Computed values

## ScTaNbO6 in #102
DFT (r2SCAN) results
electrons per atom (filled shells, Sc 3d): 1.1
band centre from the valence band top (filled shells, Sc 3d): -5.88 eV
electrons per atom (filled shells, Ta 5d): 2.3
band centre from the valence band top (filled shells, Ta 5d): -6.85 eV
electrons per atom (filled shells, Nb 4d): 2.7
band centre from the valence band top (filled shells, Nb 4d): -5.05 eV

## Ca2Rh4GeP3 in #115
DFT (r2SCAN) results
states at the Fermi level per eV per atom of its element (Ca 3d): 0.25
states at the Fermi level per eV per atom of its element (Rh 4d): 0.42
states at the Fermi level per eV per atom of its element (Ge 4s): 0.038
states at the Fermi level per eV per atom of its element (Ge 4p): 0.34
states at the Fermi level per eV per atom of its element (P 3p): 0.27

## C4H4Mn3O10P2 in #2
hybrid DFT (HSE06) results
computed least direct gap: 4.86 eV

## MgZnSn2O6 in #146, constrained to the ZnCdSn2O6 lattice
revTPSS results
computed smallest direct gap: 1.661 eV

## RbLaNb2O7 in Imma
DFT (r2SCAN) results
electron density of states mass: 2.0 m_e
effective density of conduction states at 300 K: 7.3e+19 per cm³
distance to the next conduction band: 0.00 eV
hole mass: 5.7 m_e
hole density of states mass: 9.3 m_e
effective density of valence states at 300 K: 7.2e+20 per cm³

## AgTlGeBr6 in P312
DFT (r2SCAN) results
hole mass (harmonic mean over directions): 1.000 m_e

## In0.75Ga0.25As0.75P0.25/InxAl1−xAs (x = 0.75) heterostructure on InP(001)
HSE06 + SOC results
electron barrier from the first layer into the second: 0.185 eV
hole barrier from the first layer into the second: -0.00492 eV
computed first layer's gap: 0.698 eV
computed second layer's gap: 0.878 eV

## BaLaMgRuO6 in #8
hybrid DFT (HSE06) results
computed least direct gap: 2.57 eV